## Bi₂Se₃ (bismuth(III) selenide) in P3̄m1, no. 164
r²SCAN+rVV10 results
unit cell volume: 147.8 Å³
number of formula units Z: 1

## Mg3ZnS3O in Amm2
SevenNet-0 (machine-learned potential) results
volume of the conventional unit cell: 273.6 Å³
number of formula units Z: 2